Simulation summary

PdPtSr2 (space group R3m) was studied in vdW-DF-cx, where its volume of the unit cell (hexagonal axes) equals 388.6 Å³ and its number of atoms in the cell equals 12.
Ca3Pd2 (space group I4/mmm) was studied in r2SCAN+rVV10, where its volume of the unit cell (Z = 2) equals 252.3 Å³.
CsCl-type GdMg was studied in r2SCAN, where its volume of the unit cell (Z = 1) equals 56.09 Å³.
Be2Ge2Ti3 (space group Immm) was studied in r2SCAN, where its volume of the unit cell (Z = 2) equals 194.2 Å³.
BGaTa (space group P2_1/m) was studied in HSE06, where its volume of the unit cell (6 atoms) equals 75.19 Å³.
Within r2SCAN, YZr2B6 (space group P6/mmm) is found to have a volume of the unit cell (9 atoms) of 97.64 Å³.
AgS2Sc (space group R-3m) was studied in r2SCAN, where its volume of the unit cell (hexagonal axes) equals 276.1 Å³ and its number of atoms in the cell equals 12.
BAlN2 (space group P-4m2) was studied in MACE-MPA-0 (machine-learned potential), where its volume of the unit cell equals 32.59 Å³ and its number of formula units Z equals 1.
Within r2SCAN, Hf3N4Ti (space group R-3m) is found to have a volume of the unit cell (hexagonal axes) of 266.4 Å³ and a number of formula units Z of 3.
Within PBEsol, CdK2Pb (space group Cmcm) is found to have a volume of the unit cell (Z = 4) of 599.7 Å³ and a volume per atom of 37.48 Å³.
tetragonal bismuth(III) oxychloride (space group P4/nmm) was studied in PBE+D3, where its volume of the unit cell (6 atoms) equals 114.6 Å³ and its volume per atom equals 19.10 Å³.
Within r2SCAN+U, MoO4Pb2 (space group P2_1/c) is found to have a volume of the unit cell (Z = 4) of 483.0 Å³.
Within PET-MAD-S 1.6 (machine-learned potential), HfPdSi (space group Pnma) is found to have a volume of the unit cell of 192.3 Å³ and a number of atoms in the cell of 12.
Within LAK, V2SiP2S2 (space group P-6m2) is found to have a volume of the unit cell (7 atoms) of 117.0 Å³ and a volume per atom of 16.71 Å³.
Within HSE06, AlGaPt2Ta2 (space group P-4m2) is found to have a volume of the unit cell (6 atoms) of 109.0 Å³.
H3HfV (space group P4/nmm) was studied in r2SCAN, where its volume of the unit cell equals 83.00 Å³ and its number of formula units Z equals 2.